Simulation summary

Crystal; Space group; Method; Conventional cell volume [Å³]; Number of formula units Z; Volume per atom [Å³]
ZrTi3Co4; P4/mmm; DFT (r2SCAN); 113.2; 1; 14.15